First-principles data

## PbI2 (space group P63mc)
r2SCAN+rVV10 results
monolayer electron affinity: 3.67 eV
out-of-plane distance between a layer's outermost nuclei: 3.77 Å
layer strain upon isolation from the bulk: 0.0 %
d$_{interlayer}$ (bulk): 7.06 Å
shortest interatomic distance between layers: 4.21 Å

## Te$_2$O$_3$F$_2$ (space group P-1)
r2SCAN+rVV10 results
monolayer electron affinity: 3.54 eV
out-of-plane distance between a layer's outermost nuclei: 6.04 Å
d$_{interlayer}$ (bulk): 6.29 Å
shortest interatomic distance between layers: 2.76 Å